Calculated properties

We ran DFT-PBEsol on Sr2Pd2Cd intermetallic in Immm, orthorhombic and found that its logarithmic mean energy of the phonons that couple is 10.1 meV and its product of λ and the phonons' mean square energy is 27 meV².